Calculated properties

Q: What does r2SCAN+U give for Fr2NiF5 in P4/mmm, tetragonal?
A: The Vzz(Fr) is 32.4 ×10²¹ V/m², the ηQ(Fr) is 0.68, the Vzz(Ni) is -8.35 ×10²¹ V/m², the ηQ(Ni) is 0.00, the absolute value of eQV_zz/h at the nickel nucleus is 32.7 MHz and the maximum nickel nuclear quadrupole resonance (NQR) frequency is 16.4 MHz.

Q: What does r²SCAN give for Mn3Fe3Ge2 in P-6m2, hexagonal?
A: The Vzz(Mn) is 3.80 ×10²¹ V/m², the ηQ(Mn) is 0.33, the absolute value of eQV_zz/h at the manganese nucleus is 30.3 MHz, the maximum manganese nuclear quadrupole resonance (NQR) frequency is 8.91 MHz, the Vzz(Fe) is -3.67 ×10²¹ V/m² and the ηQ(Fe) is 0.18.

Q: What does r²SCAN give for La2Rh2Au3 in C2/m, monoclinic?
A: The Vzz(La) is 6.38 ×10²¹ V/m², the absolute value of eQV_zz/h at the lanthanum nucleus is 31.8 MHz, the maximum lanthanum nuclear quadrupole resonance (NQR) frequency is 6.80 MHz, the Vzz(Rh) is -14.4 ×10²¹ V/m² and the ηQ(Rh) is 0.89.

Task: estimate the r²SCAN result for VNiRuPt in Pmmm, orthorhombic.
Answer: Vzz(V) -0.76 ×10²¹ V/m², ηQ(V) 0.51, absolute value of eQV_zz/h at the vanadium nucleus 0.951 MHz, maximum vanadium nuclear quadrupole resonance (NQR) frequency 0.198 MHz, Vzz(Ni) 1.91 ×10²¹ V/m² and ηQ(Ni) 0.65